Calculated properties

Compound	Symmetry	Case	Functional	Remark	Result
Zn3BeTe4	#215	absolute temperature 600 K	r2SCAN+rVV10	-	median free path ℓ of the phonons that carry heat 130 nm; κ-weighted median phonon speed 2.1 km s⁻¹; κ-weighted median phonon relaxation time 62 ps
BaThN2	P63/mmc	-	HSE06	-	calculated E_g (direct) 1.49 eV; calculated band gap with SOC 1.17 eV; calculated minimum vertical band gap in the presence of SOC 1.22 eV
orthorhombic Ag3Sn (010) surface	-	terminated by a half-occupied layer of AgSn over 2 Ag	r2SCAN	-	surface relaxation Δz of the outer Ag atoms (relative to the slab center, outward positive) -0.23 Å; surface relaxation Δz of the outer Sn atoms (relative to the slab center, outward positive) -0.05 Å
Y3GaO6	#36	-	Boltzmann equation in r2SCAN	-	Wigner coherence term as a fraction of the total lattice thermal conductivity at 300 K (r2SCAN, Boltzmann transport) 8.00 %; max-to-min anisotropy ratio of the phonon thermal conductivity at 300 K from r²SCAN BTE calculations 1.66; lowest directional κ_L at 300 K (r2SCAN, phonon BTE) 4.37 W/(m K); mean relative phonon linewidth at 300 K (r2SCAN) 1.8 %; average lattice thermal conductivity at 300 K from the Boltzmann transport equation with r2SCAN 5.73 W/(m K)
Ca3Mg8La	R3m	-	r2SCAN	-	DOS within ~0.4 eV of E_F 0.684 states/eV per atom
CuIn5S4Se4	#111	-	PBEsol	-	lattice parameter along the a axis 5.640 Å; c 11.18 Å; ρ_calc 5.053 g/cm^3; mean nearest-neighbor separation 2.449 Å
ordered AlP0.2As0.8	#119	-	rev-vdW-DF2	-	lowest zone-center optical phonon frequency (negative if imaginary) 74.14 cm^-1
Fm-3m LuS(100)/Fm-3m MgS(100) interface, lattice match 2	-	-	r2SCAN+rVV10 with HSE06 band edges	this method failed a lab check: a barrier's change between two metals on one substrate	E_c − E_F at the interface 0.529 eV; E_F − E_v at the interface 3.31 eV
Sc3Ru3GeAs2	P-62m	-	r2SCAN	-	3d-projected electron count per Sc site in the occupied bands 1.9; scandium 3d band centre (filled states only, Fermi level at zero) -2.61 eV; 4d-projected electron count per Ru site in the occupied bands 7.5; ruthenium 4d band centre (filled states only, Fermi level at zero) -2.39 eV; 4s-projected electron count per Ge site in the occupied bands 1.3; germanium 4s band centre (filled states only, Fermi level at zero) -9.97 eV
Ba3La2UAs6	#12	-	r2SCAN+rVV10	-	5p-projected electron count per Ba site in the occupied bands 6.0; Ba 5p-band center vs. VBM (occupied states) -12.80 eV; 5d-projected electron count per La site in the occupied bands 1.9; 4f-projected electron count per La site in the occupied bands 0.2; La 4f-band center vs. VBM (occupied states) -0.76 eV; 6d-projected electron count per U site in the occupied bands 2.9
Ca6Au2Ga	Fmmm	-	r2SCAN	-	g(E_F) 0.53 per eV per atom
DyPt2In	#194	-	r2SCAN	-	electric field gradient V_zz at In 16.0 ×10²¹ V/m²; asymmetry parameter of the electric field gradient at In 0.00; magnitude of e²qQ/h at the In site 299 MHz; highest nuclear quadrupole resonance frequency of indium 49.9 MHz
La2Ni3AgSn4	P-4m2	119Sn Mössbauer spectrum	r2SCAN	-	⟨δ⟩ relative to CaSnO3 or SnO2 1.73 mm/s
Sr5YS6	#12	-	r2SCAN+rVV10	-	real permittivity ε′ at 633 nm 2.8; imaginary part of the relative permittivity at 633 nm 0.26
ScCuB	#63	-	PET-MAD-S 1.6 (machine-learned potential)	without LO-TO splitting	highest phonon wavenumber at q = 0 (without LO–TO splitting) 739 cm^-1
YZrNbN3	#11	-	r2SCAN	-	ħω_p (intraband, unscreened) 2.52 eV; minimum unscreened plasma energy over polarizations 1.70 eV; lowest plasmon excitation energy 13.94 eV; solar absorptivity of the opaque material 61 %; VLT (10 nm film) 47 %; spectral width of the indefinite-permittivity range 0.00 eV